Computed values

DFT (LDA) run on PbGeSn₂Se₃Te in Amm2, No. 38 finished: volume of the unit cell (Z = 2) = 408.3 Å³
DFT-PBEsol run on CrMn₃Ni₂ in Amm2, No. 38 finished: volume of the unit cell = 125.1 Å³, number of formula units Z = 2
r2SCANh run on ZnBeSi₂N₄ in I-4, No. 82 finished: volume of the unit cell (16 atoms) = 147.7 Å³, volume per atom = 9.230 Å³
r2SCAN+D3(BJ) run on gallium(II) selenide in Fm-3m, No. 225 finished: volume of the unit cell = 160.8 Å³, number of formula units Z = 4
mBEEF run on MgSc₂HfO₆ in R3, No. 146 finished: volume of the unit cell (hexagonal axes, Z = 3) = 349.2 Å³, volume per atom = 11.64 Å³
HISS run on NbFe₄Au in F-43m, No. 216 finished: volume of the unit cell (Z = 4) = 340.1 Å³
r2SCAN+D4 run on AgBiP2S6 in P-1 finished: volume of the unit cell = 441.2 Å³, number of atoms in the cell = 20
HSE06+D3 run on Mn₇SiO₁₂ in I4₁/acd, No. 142 (remark: D3 may have made this false) finished: volume of the unit cell (160 atoms) = 1635 Å³
DFT-r2SCAN run on Ca₂Ag₅ in Ibam, No. 72 finished: volume of the unit cell (28 atoms) = 608.4 Å³
DFT-r2SCAN run on Ti₃SiCN₃ in P4mm, No. 99 finished: volume of the unit cell = 74.22 Å³, number of formula units Z = 1, volume per atom = 9.278 Å³
r2SCAN+U run on Mg₃₀ZnMnO₃₂ in P4/mmm, No. 123 finished: volume of the unit cell = 599.7 Å³, number of atoms in the cell = 64
DFT-PBEsol run on LiGa₂Sn in Fm-3m, No. 225 finished: volume of the unit cell (Z = 4) = 319.9 Å³
DFT-r2SCAN run on RbCo₂In₉ in P6/mmm, No. 191 finished: volume of the unit cell = 283.9 Å³, number of atoms in the cell = 12
DFT-PBEsol run on Ca2CdO3 in Immm finished: volume of the unit cell = 159.7 Å³, number of formula units Z = 2
rVV10 run on CdSnSeTe in P3m1, No. 156 finished: volume of the unit cell = 270.3 Å³, number of atoms in the cell = 8
DFT-PBEsol run on TaVNb4N6 in P-62m finished: volume of the unit cell (12 atoms) = 123.6 Å³